1. K₂Ag₂ThTe₄ (#12): r2SCAN+rVV10 pressure coefficient of the band gap dE_g/dP -84.3 meV/GPa, theoretical hydrostatic deformation potential of the gap (dE_g/dlnV) 2.44 eV, theoretical direct band gap deformation potential ∂Eg,dir/∂ln V 2.44 eV, inverse volume compressibility 29.0 GPa
2. SrSn₂F₁₁ (#65): r2SCAN volume per atom 17 Å3/atom